Mn5Si3-type Y₅Si₃ was studied in r2SCAN with the coupling to phonons, where its r2SCAN electronic specific heat coefficient γ, including any spin-orbit correction equals 12.76 mJ/(mol K²). When it is measured, the Sommerfeld coefficient is 22.16 mJ/(mol K²) (low-temperature specific heat). Within Eliashberg theory (on r2SCAN's linear response, with PBEsol's spin-orbit correction), L12 LaSn3 (Pm-3m) is found to have a r2SCAN electronic specific heat coefficient γ, including any spin-orbit correction of 12.39 mJ/(mol K²), a T_c (anisotropic Eliashberg, r2SCAN, any SOC correction included) of 6.2 K, a λ_ep (r2SCAN, with any SOC correction) of 1.09, a r2SCAN superconducting transition temperature from isotropic Eliashberg theory including any spin-orbit correction of 6.1 K, a superconducting gap variation across the Fermi surface (r2SCAN, SOC-corrected where applicable) of 23 % and a r2SCAN London penetration depth λ_L in the clean limit, including any SOC correction of 42 nm. In experiments on it, the Sommerfeld coefficient is 11 mJ/(mol K²) (AuCu3 type). Within r2SCAN with the coupling to phonons, L21 PrAg₂In is found to have a r2SCAN electronic specific heat coefficient γ, including any spin-orbit correction of 4.71 mJ/(mol K²). Experimentally, it has a Sommerfeld coefficient of 6480 mJ/(mol K²) (Heusler, approximate, apparent heavy-fermion value, earlier lower-quality samples).